Computed values

Within strained cells' levels (r2SCAN, without spin-orbit coupling), IrSbAs (P2$_1$/c, No. 14) (temperature: 600, bands: hse06, carriers: holes, doping: 19) is found to have a hole deformation potential of 1.9 eV. BiNb3SbTe5 (Fmm2) (temperature: 600, bands: hse06, carriers: holes, doping: 19) was studied in strained cells' levels (r2SCAN, without spin-orbit coupling), where its hole deformation potential equals 1.2 eV. magnesium germanium phosphide (MgGeP$_2$) (I$\bar{4}$2d, No. 122) was studied in strained cells' levels (r2SCAN, without spin-orbit coupling), where its hole deformation potential equals 2.2 eV. Within strained cells' levels (r2SCAN, without spin-orbit coupling), Zn2SbAs (Pca21) (temperature: 600, bands: hse06, carriers: holes, doping: 19) is found to have a hole deformation potential of 1.8 eV. gold monosulfide (AuS) (P2$_1$/c, No. 14) (temperature: 600, bands: hse06, carriers: holes, doping: 19) was studied in strained cells' levels (r2SCAN, without spin-orbit coupling), where its hole deformation potential equals 3.1 eV. Within strained cells' levels (r2SCAN, without spin-orbit coupling), ThIrSb (F$\bar{4}$3m, No. 216) (temperature: 900, bands: hse06, carriers: holes, doping: 19) is found to have a hole deformation potential of 1.0 eV. Nb$_2$Ni$_3$Se$_8$ (Pbam, No. 55) was studied in strained cells' levels (r2SCAN, without spin-orbit coupling), where its hole deformation potential equals 1.3 eV.